Al₂Ir [Pmmm] by r2SCAN => density of states within about 0.2 eV of the Fermi level 0.298 states/eV per atom, Drude plasma energy (mean over directions) 5.160 eV
TaZn₂Ga [I4/mmm] by r2SCAN => bulk modulus 131 GPa
Sc₂O₂(SeO₃) [P2₁/c], negative charge carriers (e⁻) by r2SCAN + spin-orbit coupling => highest power factor over relaxation time (300 K) 6.9 ×10¹⁰ W/(m K² s), highest power factor over relaxation time (600 K) 11 ×10¹⁰ W/(m K² s), highest power factor over relaxation time (900 K) 13 ×10¹⁰ W/(m K² s)
monolayer WSSe (Se side down) on Ru(10-11) by r2SCAN+rVV10 => unrelaxed work of separation 1.35 J/m², spacing 2.30 Å, work function of the contact 5.00 eV, change of vacuum level on adding the sheet -0.0561 eV
HfNi₂Ir [P4/mmm] by r2SCAN => mean Bader charge (Hf) 1.72 e, mean Bader charge (Ni) -0.27 e, mean Bader charge (Ir) -1.18 e
Sr₂Au₂Ga₃ [C2/m] by r2SCAN => permittivity at 633 nm (ε1) -7.6, permittivity at 633 nm (ε2) 14
magnesium cyanamide (112̄0) contacted by tantalum dioxide (100), lattice match 4 by r2SCAN+rVV10 with HSE06 band edges (remark: this method failed a lab check: a barrier's change between two metals on one substrate) => electron barrier 1.27 eV, hole barrier 3.76 eV
thortveitite-type yttrium pyrosilicate by r2SCAN => rms displacement along one axis at 0 K (Y) 0.035 Å, rms displacement along one axis at 0 K (Si) 0.040 Å, rms displacement along one axis at 0 K (O) 0.058 Å
Li₃TaSe₄ [I4̄2m] by HSE06 => computed smallest direct gap 3.410 eV, hole mass (harmonic mean over directions) 1.304 m_e
gamma-Bi₂MoO₆ by r2SCAN+rVV10 => energy of formation -1.80 eV/atom
manganese gallate [Fd3̄m], 600 K by r2SCAN+U => median free path (heat carriers) 44 nm, median speed (heat carriers) 3.6 km/s, median lifetime (heat carriers) 10 ps
scheelite-type barium tungstate [I4₁/a], substitutional Nb impurity at the W site by r2SCAN with HSE06 band edges => transition level above valence band (+2/+1) 0.80 eV, transition level below conduction band (+2/+1) 5.52 eV, transition level above valence band (0/-1) 1.88 eV, transition level below conduction band (0/-1) 4.44 eV